Compound & Functional & Interface separation energy [J/m²] & Minimum atom–atom distance between film and substrate [Å] & Interface dipole barrier [eV] \\
\hline
MgTe2(110) [Pa-3] grown on NaCl(100) [Fm-3m] & r²SCAN+rVV10 & 0.211 & 2.48 & 1.26 \\
BaO2(001) [I4/mmm] grown on CaSnO3(10-14) [R-3] & r²SCAN+rVV10 & 0.67 & 2.36 & -1.18 \\